DFT results

Compound & Symmetry & Theory & Remark & Result \\
\hline
TaMnGaC & P-6m2 & DFT-r2SCAN & doubtful & volume of the conventional unit cell (Z = 2) 105.9 Å³ \\
Nb$_{2}$TeSeCl$_{2}$ & P3m1 & r²SCAN+D4 & - & volume of the conventional unit cell 135.7 Å³; number of atoms in the cell 6; volume per atom 22.62 Å³ \\
FePb & Cmmm & DFT-PBEsol & - & volume of the conventional unit cell (Z = 6) 229.4 Å³ \\
TaCu$_{2}$Al & P4/mmm & DFT-HSE06 & - & volume of the conventional unit cell 55.96 Å³; number of formula units Z 1 \\
Au$_{7}$Co & Fm$\bar{3}$m & SevenNet-l3i5 (machine-learned potential) & not the ground state & volume of the conventional unit cell (Z = 4) 553.4 Å³ \\
ordered Zn$_{0.25}$Mg$_{0.75}$O & P4mm & PBE+D3(BJ) & - & volume of the conventional unit cell (8 atoms) 116.0 Å³ \\
KScTi$_{2}$O$_{6}$ & Pmm2 & DFT-r2SCAN & - & volume of the conventional unit cell 124.8 Å³; number of formula units Z 1; volume per atom 12.48 Å³ \\
Hf$_{2}$WO$_{7}$ & P$\bar{1}$ & DFT-PBE & - & volume of the conventional unit cell (Z = 2) 254.2 Å³ \\
Ni$_{2}$AuIn$_{2}$ & P3m1 & r²SCAN+SOC & - & volume of the conventional unit cell (Z = 1) 83.97 Å³; volume per atom 16.79 Å³ \\
VTaO$_{4}$ & Cmmm & DFT-PBE & - & volume of the conventional unit cell (Z = 2) 135.4 Å³ \\
LaCu5 & F-43m & r²SCAN-L & - & volume of the conventional unit cell (Z = 4) 372.2 Å³ \\
W$_{5}$AlN$_{6}$ & P3m1 & MACE-MPA-0 (machine-learned potential) & - & volume of the conventional unit cell 139.4 Å³; number of atoms in the cell 12; volume per atom 11.62 Å³ \\
C$_{5}$H$_{8}$Cl$_{8}$Ta$_{2}$O$_{5}$ & P2$_{1}$/c & rVV10 & - & volume of the conventional unit cell 1760 Å³; number of atoms in the cell 112 \\
ordered AlSe$_{0.5}$S$_{0.5}$ & P$\bar{6}$m2 & rev-vdW-DF2 & - & volume of the conventional unit cell (8 atoms) 187.9 Å³; volume per atom 23.49 Å³ \\
Cs2CuCl4 & Pnma & RPBE & - & volume of the conventional unit cell (Z = 4) 1119 Å³ \\
C$_{12}$H$_{12}$I$_{4}$CuN$_{2}$ & P$\bar{1}$ & BEEF-vdW & - & volume of the conventional unit cell (31 atoms) 481.8 Å³; volume per atom 15.54 Å³ \\
As$_{2}$Se$_{2}$S & P2$_{1}$/c & r²SCAN+rVV10 & - & volume of the conventional unit cell (20 atoms) 510.6 Å³; volume per atom 25.53 Å³ \\
Rb$_{2}$Pb(TeO$_{3}$)$_{2}$ & R$\bar{3}$m & DFT-r2SCAN & - & volume of the conventional unit cell (hexagonal axes) 684.8 Å³; number of formula units Z 3; volume per atom 20.75 Å³ \\
BaSrCoVO6 & F-43m & DFT-r2SCAN & - & volume of the conventional unit cell (40 atoms) 458.1 Å³ \\
InGa$_{2}$AlP$_{4}$ & P3m1 & GFN1-xTB (tight binding) & - & volume of the conventional unit cell 183.6 Å³; number of atoms in the cell 8 \\
HfZrS$_{4}$ & P2$_{1}$/m & PBE+D3(BJ) & - & volume of the conventional unit cell 259.8 Å³; number of formula units Z 2 \\
HgZnSeTe & R3m & DFT-PBEsol & - & volume of the conventional unit cell (hexagonal axes) 340.2 Å³; number of atoms in the cell 12; volume per atom 28.35 Å³ \\
Cd$_{4}$S$_{2}$SeTe & R3m & LDA+U & - & volume of the conventional unit cell (hexagonal axes, 24 atoms) 648.1 Å³ \\
Hf$_{3}$Si & I4/mmm & SevenNet-0 (machine-learned potential) & - & volume of the conventional unit cell (Z = 2) 157.8 Å³ \\